Simulation summary

AgZnAsS<sub>4</sub> (I-4, tetragonal) was studied in HSE, where its calculated band gap equals 2.61 eV.